{"compound": "Gd3NbO7", "space_group": "Pnma", "method": "r2SCAN", "CBM effective mass [m_0]": 2.30}
{"compound": "CaSnO₃", "space_group": "Cmcm", "method": "r2SCAN", "CBM effective mass [m_0]": 0.36}
{"compound": "MgCl₂", "system": "freestanding sheet, -0.5% in-plane biaxial strain", "method": "HSE06", "CBM effective mass [m_0]": 0.41}
{"compound": "MgCd₂SeTe₂", "space_group": "P3m1", "method": "LDA", "CBM effective mass [m_0]": 0.09}
{"compound": "Ca(BH4)2", "space_group": "P42/m", "method": "r2SCAN", "CBM effective mass [m_0]": 1.10}
{"compound": "KHTeO₃", "space_group": "P-1", "method": "PBEsol", "CBM effective mass [m_0]": 0.99}
{"compound": "AsOBr", "space_group": "P4/nmm", "method": "LDA", "CBM effective mass [m_0]": 0.22}
{"compound": "KMo2SbO8", "space_group": "P-1", "method": "r2SCAN", "CBM effective mass [m_0]": 6.20}
{"compound": "Zn₂P₂O₇", "space_group": "P2₁/c", "method": "PBEsol", "CBM effective mass [m_0]": 0.42}
{"compound": "K₂MgSnS₄", "space_group": "I-4", "method": "r2SCAN+rVV10", "CBM effective mass [m_0]": 0.47}
{"compound": "GeSi₃", "space_group": "P-4m2", "method": "r2SCAN", "CBM effective mass [m_0]": 0.36}
{"compound": "BaS", "space_group": "Pm-3m", "method": "r2SCAN+rVV10", "CBM effective mass [m_0]": 0.45}
{"compound": "Sr₃BrCl₅", "space_group": "C2/m", "method": "r2SCAN+rVV10", "CBM effective mass [m_0]": 0.46}
{"compound": "BaAu₂F₈", "space_group": "I-4", "method": "r2SCAN", "CBM effective mass [m_0]": 14.00}
{"compound": "NaMnBr₂Cl", "space_group": "Cmcm", "method": "r2SCAN+U+rVV10", "CBM effective mass [m_0]": 1.80}
{"compound": "LiScRhSb", "space_group": "F-43m", "method": "LDA", "CBM effective mass [m_0]": 0.48}
{"compound": "Al5B2P2As5", "space_group": "R3m", "system": "+3% biaxial strain in the (0001) plane", "method": "SCAN", "CBM effective mass [m_0]": 0.28}
{"compound": "Al₂SnOCl₆", "space_group": "P2₁/c", "method": "r2SCAN+rVV10", "CBM effective mass [m_0]": 4.20}
{"compound": "In₂O₃", "space_group": "C2/m", "method": "PBEsol", "CBM effective mass [m_0]": 0.12, "observed": "In2O3 (Ia-3): electron mass 0.3 m_e (crystalline)"}
{"compound": "Cs₂Zr(IO₃)₆", "space_group": "R-3", "method": "r2SCAN", "CBM effective mass [m_0]": 3.00}
{"compound": "Rb2PtCl6", "space_group": "Fm-3m", "method": "r2SCAN+rVV10", "CBM effective mass [m_0]": 0.72}
{"compound": "La₂YIn₃S₆", "space_group": "C2/m", "system": "ε_biax = +2.25% in the (010) plane", "method": "mBJ", "remark": "doubtful", "CBM effective mass [m_0]": 2.84}
{"compound": "Mg2TeSe", "space_group": "P3m1", "method": "r2SCAN+rVV10", "CBM effective mass [m_0]": 0.23}
{"compound": "AlAsO4", "space_group": "I-4", "method": "r2SCAN, without spin-orbit coupling, over all directions", "CBM effective mass [m_0]": 0.57}
{"compound": "Mg₄HgSeTe₄", "space_group": "Imm2", "method": "PBEsol", "CBM effective mass [m_0]": 0.16}
{"compound": "Ca2SbF", "space_group": "Cmce", "method": "r2SCAN+rVV10", "CBM effective mass [m_0]": 1.00}
{"compound": "Na₃Sc₂(PO₄)₃", "space_group": "Cc", "method": "r2SCAN", "CBM effective mass [m_0]": 9.60}
{"compound": "C₇H₄BrNS", "space_group": "P2₁", "system": "pressure: 1.5 GPa", "method": "rVV10", "CBM effective mass [m_0]": 1.77}
{"compound": "Bi2O3", "space_group": "P1", "method": "r2SCAN", "CBM effective mass [m_0]": 0.74}
{"compound": "Cs2InSb", "space_group": "P21/m", "system": "-0.5% uniaxial strain along [010]", "method": "PBEsol", "remark": "doubtful: the gap is so narrow that the bands may be inverted", "CBM effective mass [m_0]": 0.53}
{"compound": "PmCuMgSe3", "space_group": "P21/m", "method": "r2SCAN", "CBM effective mass [m_0]": 0.45}
{"compound": "TlOsO3", "space_group": "R-3", "method": "r2SCAN+rVV10", "CBM effective mass [m_0]": 5.70}